Computed values

* ordered Ba$_{0.5}$Ca$_{0.5}$AgZn in P-3m1: HSE06 hybrid DFT unit cell volume (6 atoms) 158.9 Å³
* Cr$_6$CsGe$_5$Te$_{18}$ in P-3m1: r2SCAN+rVV10 cell volume V 1003 Å³, number of formula units Z 1
* TlO$_3$Cl in R3m: GGA-PBEsol volume of the conventional unit cell (hexagonal axes) 256.9 Å³, number of formula units Z 3
* TiTa2V3 in R-3m: GGA-PBE cell volume (hexagonal axes) 281.2 Å³, number of atoms in the cell 18